{"formula": "Cu2Sb-type MnAlGe", "sg": "P4/nmm", "xc": "r2SCAN", "total magnetic moment [μB/formula unit]": 2.22}